crystal & space group & functional & remark & B/G ratio & longitudinal elastic wave velocity (v$_{l}$) [km s⁻¹] & sound velocity v$_{T}$ (shear mode) [km s⁻¹] & average speed of sound [km s⁻¹] & Debye temperature [K] & minimum lattice thermal conductivity κ$_{min}$ [W/m-K] & experiment \\
\hline
Zn2Te3O8 & C2/c & DFT-r2SCAN & - & 2.26 & 3.67 & 1.94 & 2.16 & 262 & 0.70 & - \\
NiFe$_{3}$ & R-3m, #166 & DFT-r2SCAN & metallic, and in good metals electrons carry most of the heat & 2.17 & 6.11 & 3.27 & 3.65 & 481 & 1.4 & - \\
Al$_{2}$Pd$_{3}$La & P6/mmm, #191 & DFT-r2SCAN & metallic, and in good metals electrons carry most of the heat & 2.22 & 5.05 & 2.68 & 2.99 & 338 & 0.83 & - \\
Bi$_{5}$Sn$_{2}$Sr$_{4}$ & P2/m, #10 & r2SCAN+rVV10 & metallic, and in good metals electrons carry most of the heat & 2.42 & 2.89 & 1.49 & 1.67 & 153 & 0.31 & - \\
Al$_{2}$Au$_{3}$PdZr$_{2}$ & P3m1, #156 & DFT-r2SCAN & metallic, and in good metals electrons carry most of the heat & 2.62 & 4.61 & 2.32 & 2.60 & 295 & 0.75 & - \\
Au$_{2}$AgF$_{8}$ & P-1, #2 & r2SCAN+rVV10 & - & 3.77 & 2.68 & 1.19 & 1.34 & 165 & 0.48 & - \\
CaMnO$_{12}$P$_{4}$ & C2/c & r2SCAN+U & - & 1.85 & 5.52 & 3.09 & 3.44 & 432 & 1.2 & - \\
TiZr$_{3}$Sb$_{4}$ & R3, #146 & DFT-r2SCAN & metallic, and in good metals electrons carry most of the heat & 1.85 & 4.97 & 2.79 & 3.10 & 329 & 0.75 & - \\
Ga$_{4}$Pt$_{2}$Sr$_{3}$ & C2/m, #12 & DFT-r2SCAN & metallic, and in good metals electrons carry most of the heat & 2.24 & 3.55 & 1.88 & 2.10 & 216 & 0.49 & - \\
B2 RhHf & - & DFT-r2SCAN & metallic, and in good metals electrons carry most of the heat & 9.39 & 4.00 & 1.22 & 1.39 & 160 & 0.54 & RhHf (phase not stated): Debye temperature 270 K (calorimetric, annealed 3 h at 1600 °C, low-temperature specific heat) \\
Ni$_{6}$MnMo & P4/mmm, #123 & DFT-r2SCAN & metallic, and in good metals electrons carry most of the heat & 2.04 & 6.23 & 3.39 & 3.78 & 500 & 1.4 & - \\
NiSb2F12 & P-1 & r2SCAN+U+rVV10 & - & 1.41 & 3.56 & 2.15 & 2.37 & 304 & 0.81 & - \\
La$_{2}$OSeF$_{2}$ & P6$_{3}$/m, #176 & DFT-r2SCAN & - & 1.98 & 4.77 & 2.62 & 2.92 & 326 & 0.78 & - \\
Ni$_{2}$H & P-3m1, #164 & DFT-r2SCAN & metallic, and in good metals electrons carry most of the heat & 2.58 & 6.14 & 3.10 & 3.48 & 525 & 1.8 & - \\
Sr3La3Si4 & Amm2 & DFT-r2SCAN & metallic, and in good metals electrons carry most of the heat & 1.49 & 4.52 & 2.69 & 2.98 & 286 & 0.57 & - \\
Zn$_{6}$TiZr$_{2}$ & P6/mmm, #191 & DFT-r2SCAN & metallic, and in good metals electrons carry most of the heat & 1.58 & 5.40 & 3.16 & 3.50 & 411 & 1.0 & - \\